1. LaPdSn2 (space group Cmcm): DFT-HSE06 volume of the unit cell 401.6 Å³, number of formula units Z 4
2. B1 HfN: WC volume of the unit cell (8 atoms) 91.55 Å³
3. hexagonal lanthanum beryllium aluminum sulfide (La3BeAlS7) (space group No. 173): DFT-r2SCAN volume of the unit cell (Z = 2) 539.3 Å³, volume per atom 22.47 Å³
4. trigonal rubidium gold selenide (RbAu3Se2) (space group No. 164): SCAN volume of the unit cell (6 atoms) 173.3 Å³, volume per atom 28.88 Å³
5. rhombohedral SbAsTeSe2 (space group No. 160): r2SCAN+rVV10 volume of the unit cell (hexagonal axes) 402.3 Å³, number of formula units Z 3
6. orthorhombic yttrium platinum silicide (YPtSi2) (space group No. 71): DFT-PBE volume of the unit cell (Z = 8) 580.8 Å³
7. ThCr2Si2-type BaCo2As2: DFT-PBE volume of the unit cell 199.2 Å³, number of atoms in the cell 10, volume per atom 19.92 Å³
8. wurtzite GaN: rSCAN volume of the unit cell 45.56 Å³, number of atoms in the cell 4, volume per atom 11.39 Å³
9. orthorhombic intermetallic CaCuIn2 (space group No. 63): DFT-r2SCAN volume of the unit cell 353.9 Å³, number of atoms in the cell 16, volume per atom 22.12 Å³
10. tetragonal intermetallic CaScPt2Al (space group No. 119): DFT-PBEsol volume of the unit cell 200.3 Å³, number of atoms in the cell 10
11. In2GaAlP4 (space group Pmm2): PET-MAD-S 1.6 (machine-learned potential) volume of the unit cell 183.3 Å³, number of formula units Z 1
12. trigonal Al8Te2Se3S3 (space group No. 156): PBE+D3(BJ) volume of the unit cell (16 atoms) 396.0 Å³
13. vacancy-ordered double perovskite Cs2SnBr6: optB88-vdW volume of the unit cell (Z = 4) 1292 Å³
14. rhombohedral Sb2Te3 (space group No. 166): PBE+D3(BJ) volume of the unit cell (hexagonal axes) 471.2 Å³, number of formula units Z 3
15. HgAl2SiAs4 (space group I-4): r2SCAN+rVV10 volume of the unit cell 370.9 Å³, number of atoms in the cell 16, volume per atom 23.18 Å³
16. rhombohedral PbCSi6 (space group No. 160): DFT-PBE volume of the unit cell (hexagonal axes) 467.4 Å³, number of formula units Z 3
17. rhombohedral nickel ruthenium chloride (NiRuCl6) (space group No. 146): r2SCAN+U+rVV10 volume of the unit cell (hexagonal axes, 24 atoms) 534.0 Å³
18. orthorhombic SnSiO4 (space group No. 65): revTPSS volume of the unit cell 121.1 Å³, number of atoms in the cell 12
19. cubic Ru (space group No. 225): DFT (LDA) volume of the unit cell 53.13 Å³, number of atoms in the cell 4
20. tetragonal cesium mercury sulfide (Cs2Hg6S7) (space group No. 102): SCAN volume of the unit cell 831.9 Å³, number of atoms in the cell 30, volume per atom 27.73 Å³
21. orthorhombic intermetallic FeCu4CoAl6 (space group No. 38): DFT-PBEsol volume of the unit cell 295.7 Å³, number of formula units Z 2
22. triclinic SiGeO4 (space group No. 1): rigid-ion Morse (force field) volume of the unit cell 241.2 Å³, number of formula units Z 2
23. monoclinic cadmium manganese oxide (Cd2Mn3O8) (space group No. 12): WC volume of the unit cell 289.0 Å³, number of formula units Z 2
24. cubic magnesium silver antimonide (MgAgSb) (space group No. 215): DFT-r2SCAN volume of the unit cell 268.8 Å³, number of formula units Z 4